Simulation summary

PET-OMAD-S (machine-learned potential) run on GaAl3As4 (P-43m) finished: empirically predicted hardness HV = 5.529 GPa, polycrystalline P-wave velocity = 5.308 km/s, speed of sound (shear waves, polycrystal) = 2.994 km/s, Debye temperature derived from elastic moduli = 349.2 K
PBEsol run on B₄P₃N (P4̄3m) finished: empirically predicted hardness HV = 27.84 GPa, polycrystalline P-wave velocity = 11.92 km/s, speed of sound (shear waves, polycrystal) = 7.702 km/s, Debye temperature derived from elastic moduli = 1167 K